Calculations on a nanosheet of nickel dioxide (NiO2) (bilayer, 180° twist, O on top of Ni) with r2SCAN+D3(BJ) yield an interlayer binding energy of the bilayer of 0.319 J m-2.
Calculations on a sheet of PbZnSeTe (two layers, parallel, Se over Zn) with PET-OMAD-S+D3(BJ) (machine-learned potential) yield an interlayer binding energy of the bilayer of 0.486 J m-2.